Calculated properties

LaY2HfO [P4/mmm] / SCAN+rVV10 / E<sub>f</sub> -1.20 eV atom⁻¹
As<sub>3</sub>Pd<sub>6</sub>Sr<sub>2</sub> [P-62m, no. 189] / r²SCAN / Fermi-level density of states 0.23 per eV per atom
Rb3SbO3Se [R3c] / r2SCAN+rVV10 / energy above hull (E<sub>hull</sub>) 68 meV per atom / atomisation energy per atom 3.60 eV atom⁻¹ / crystal density 4.10 g cm⁻³ / E<sub>form</sub> (SOC) -1.528 eV atom⁻¹
AuPdV<sub>2</sub> [P4/mmm, no. 123] / HSEsol / density of states N(E) averaged over approximately E<sub>F</sub> ± 0.2 eV 0.664 states/eV per atom / Fermi velocity averaged over the Fermi surface 3.929 10⁵ m/s / modulus of rigidity (Hill average) 108.5 GPa / Young's modulus (Voigt–Reuss–Hill average) 281.1 GPa / elastic constant C<sub>11</sub> 312.6 GPa / elastic constant C<sub>12</sub> 231.1 GPa
Co<sub>3</sub>GaSm<sub>3</sub> [Cmcm, no. 63] / r²SCAN (remark: metallic, and in good metals electrons carry most of the heat) / Pugh ratio (K/G) 3.35 / compressional wave velocity 3.53 km/s / S-wave velocity V<sub>S</sub> 1.63 km/s / mean sound velocity v<sub>m</sub> 1.84 km/s / Debye temperature 201 K / minimal lattice thermal conductivity (k<sub>min</sub>) 0.51 W m-1 K-1
CaIrLa<sub>2</sub>Y [P4/mmm, no. 123] / r²SCAN / principal component of the electric field gradient at the calcium site -0.05 ×10²¹ V/m² / electric field gradient asymmetry η at the calcium nucleus 0.00 / Ca NQCC (absolute value) 0.047 MHz / position of the highest-frequency peak in the calcium NQR spectrum 0.010 MHz
Cu<sub>2</sub>S<sub>4</sub>Sr [I4<sub>1</sub>/a, no. 88] / PBEsol+DMFT / maximum dynamically screened moment of a d shell in the paramagnetic state 0.006 Bohr magnetons / largest instantaneous d-shell magnetic moment 0.421 Bohr magnetons / m*/m<sub>band</sub> 1.002
Ag<sub>2</sub>BeS<sub>4</sub>Si [I-4, no. 82], Be-on-Si antisite defect, growth conditions most conducive to defect formation / r2SCAN with HSE06 band edges (remark: further charges may be stable) / defect formation energy at the valence band maximum (q = 0) 2.02 eV / defect formation energy at the valence band maximum (q = -1) 2.52 eV / defect formation energy at the valence band maximum (q = -2) 3.84 eV
(110) BiCl<sub>6</sub>Tl<sub>3</sub> surface [P4<sub>2</sub>/m, no. 84], top layer half a layer of Tl, then Cl, from the bulk band edges / HSE06 / CBM depth below vacuum 2.97 eV
SrAu2O4 [I41/a] / r2SCAN shifted to the HSE06 gap / direct-transition absorption onset at α = 1 × 10⁴ cm⁻¹ 3.64 eV / computed optical absorption onset relative to E<sub>g</sub> 0.39 eV / direct-transition absorption onset at α = 10 × 10⁴ cm⁻¹ 4.27 eV / absorption coefficient at 589 nm from direct transitions 0.00 per μm / ideal PCE at 0.5 μm absorber thickness (direct transitions only) 1.1 %
SrCa3Cd2 [P6/mmm] / r²SCAN (remark: the magnetic order is undecided) / net spin moment 0.08 μB per atom
(NH4)3Ti4O6F7 [C2] / r2SCAN+rVV10 / E<sub>f</sub> -2.00 eV atom⁻¹